Q: What does GGA-PBEsol give for CdZn3W4S16 (space group P2)?
A: The unit-cell volume is 469.7 Å³, the number of atoms in the cell is 24 and the volume per atom is 19.57 Å³.

Task: estimate the GGA-PBEsol result for tetragonal Cd4Cu intermetallic (space group I4/mmm).
Answer: cell volume V 186.2 Å³ and number of formula units Z 2

Q: What does GGA-PBEsol give for rhombohedral niobium vanadium sulfide (Nb2VS3) (space group R32)?
A: The cell volume V (hexagonal axes) is 260.2 Å³ and the number of atoms in the cell is 18.

Task: estimate the GGA-PBEsol result for Sc2Ti2O7 (space group C2/m).
Answer: volume of the conventional unit cell (Z = 2) 286.2 Å³

Q: What does PET-OMat-S (machine-learned potential) give for ZrTiRh (space group P4/nmm)?
A: The volume of the conventional unit cell (6 atoms) is 104.9 Å³ and the volume per atom is 17.48 Å³.

Task: estimate the revPBE+D3 result for ottemannite Sn2S3 (space group Pnma).
Answer: unit-cell volume (20 atoms) 444.2 Å³ and volume per atom 22.21 Å³

Q: What does r²SCAN give for KSb4F13 (space group I-4)?
A: The cell volume V (Z = 2) is 581.0 Å³ and the volume per atom is 16.14 Å³.

Task: estimate the PET-OMAD-S (machine-learned potential) result for monoclinic yttrium gallium aluminum nitride (YGa2AlN4) (space group P2/m).
Answer: cell volume (Z = 1) 83.72 Å³

Q: What does GGA-PBEsol give for defect chalcopyrite CdGa2Te4?
A: The conventional cell volume is 439.3 Å³ and the number of formula units Z is 2.

Task: estimate the r²SCAN result for tetragonal Lu2Y2AgAu3 intermetallic (space group I-4m2).
Answer: unit cell volume 358.9 Å³, number of atoms in the cell 16 and volume per atom 22.43 Å³

Task: estimate the r2SCAN+rVV10 result for Cs3PuCl7 (space group Cm).
Answer: cell volume V (22 atoms) 782.8 Å³ and volume per atom 35.58 Å³

Q: What does HISS give for Ta4CoP (space group I422)?
A: The unit cell volume (Z = 2) is 181.8 Å³ and the volume per atom is 15.15 Å³.

Task: estimate the SevenNet-0 (machine-learned potential) result for tetragonal ordered Mg2Ge0.5Si0.5O4 (space group I-4).
Answer: unit cell volume (28 atoms) 339.3 Å³

Q: What does r²SCAN give for rhombohedral RaSrSTe (space group R3m)?
A: The unit cell volume (hexagonal axes, Z = 3) is 442.4 Å³ and the volume per atom is 36.87 Å³.

Q: What does r2SCANh give for monoclinic Ag2CdSiTeSe3 (space group Cm)?
A: The unit cell volume (Z = 2) is 431.8 Å³.

Task: estimate the GGA-PBEsol result for tetragonal Sr2HfGeO6 (space group I4_1/amd).
Answer: unit-cell volume 1978 Å³ and number of formula units Z 16

Task: estimate the GGA-PBEsol result for MoLi7 (space group Fm-3m) (remark: doubtful).
Answer: conventional cell volume (32 atoms) 574.5 Å³

Task: estimate the r²SCAN result for K2NiF4-type Ca2SiO4 (space group I4/mmm).
Answer: unit cell volume (Z = 2) 148.0 Å³

Q: What does SevenNet-l3i5 (machine-learned potential) give for RbK2SnSb3 (space group Cm)?
A: The unit cell volume (14 atoms) is 572.2 Å³.

Task: estimate the MACE-MPA-0+D3(BJ) (machine-learned potential) result for SrCa2O3 (space group Immm).
Answer: unit cell volume (Z = 2) 189.3 Å³

Task: estimate the r2SCAN+rVV10 result for MgGa2SiN4 (space group Pmn21).
Answer: unit cell volume (Z = 2) 174.9 Å³

Q: What does PET-OMAD-S (machine-learned potential) give for CsCuS (space group P63/mmc)?
A: The unit cell volume (Z = 2) is 145.2 Å³.

Task: estimate the PET-OMAD-S (machine-learned potential) result for tetragonal Sr2CaNBi (space group P4/mmm).
Answer: volume of the unit cell (5 atoms) 130.2 Å³

Q: What does GGA-PBE give for tetragonal PrVO2S (space group P4/mmm)?
A: The volume of the unit cell (5 atoms) is 72.89 Å³.

Task: estimate the r²SCAN result for monoclinic barium zirconium tungsten nitride (BaZrWN4) (space group P2_1/m).
Answer: unit cell volume 244.3 Å³ and number of atoms in the cell 14

Task: estimate the r2SCAN+D3(BJ) result for Sc3AgGa2 (space group P4/mmm).
Answer: unit-cell volume 112.3 Å³ and number of formula units Z 1

Task: estimate the HSE result for orthorhombic ordered Ba0.5Sr0.5NiPb3 (space group Amm2).
Answer: unit cell volume (20 atoms) 551.4 Å³ and volume per atom 27.57 Å³

Task: estimate the r²SCAN result for monoclinic manganese hafnium zirconium sulfide (Mn2HfZr2S8) (space group C2/m).
Answer: cell volume V (26 atoms) 561.4 Å³

Q: What does r²SCAN give for Ta6Si5 (space group Ibam)?
A: The volume of the conventional unit cell (44 atoms) is 680.7 Å³.

Q: What does MACE-MPA-0+D3(BJ) (machine-learned potential) give for monoclinic mercury indium telluride (HgIn2Te4) (space group C2)?
A: The unit-cell volume (14 atoms) is 487.4 Å³.

Q: What does optB88-vdW give for tetragonal terbium boride (TbB4) (space group P4/mbm)?
A: The unit cell volume is 204.0 Å³, the number of formula units Z is 4 and the volume per atom is 10.20 Å³.

Task: estimate the LAK result for orthorhombic indium selenide (In4Se3) (space group Pnnm).
Answer: unit cell volume 891.0 Å³ and number of atoms in the cell 28